Crystal & Symmetry & System & experiment & Theory & Remark & Result \\
\hline
Ge7Sb & R3m, No. 160 & - & - & DFT-r2SCAN & doubtful & density of states within about 0.4 eV of the Fermi level 0.582 states/eV per atom \\
Ca2K2PoO6 & C2/m, No. 12 & - & - & DFT-r2SCAN & - & electron mass (along b) 0.75 m_e; electron mass (at 2° from the normal to the bc plane) 0.83 m_e; electron mass (at 2° from c) 1.2 m_e \\
MgGeTeO6 & P-31c, No. 163 & - & - & DFT-r2SCAN & - & strongest infrared line 543 cm-1; strongest infrared line's intensity 2112 km/mol; total infrared intensity 5749 km/mol; highest polar longitudinal frequency 766 cm-1 \\
Sn2RbBr5 & I4/mcm, No. 140 & - & - & r²SCAN+rVV10 & - & mean Bader basin volume (Rb) 27.3 Å³; mean Bader basin volume (Sn) 23.4 Å³; mean Bader basin volume (Br) 36.2 Å³ \\
SmAlSF4 & P-1 & - & - & r²SCAN+rVV10 & - & formation energy -3.57 eV/atom \\
CuAgPO4 & Pbca, No. 61 & (001) surface plane, terminated by Ag over O, from the bulk band edges & - & DFT-HSE06 & - & surface electron affinity 3.82 eV \\
NbYO4 & I41/amd, No. 141 & - & NbYO4 (C2/c): optical gap 4.3 eV (luminescence excitation spectrum) & DFT-HSE06 & - & theoretical band gap 5.69 eV \\
Cu3W & Pm-3m, No. 221 & - & - & DFT-HSE06 & doubtful; without LO-TO splitting & highest zone-center phonon 198 cm-1 \\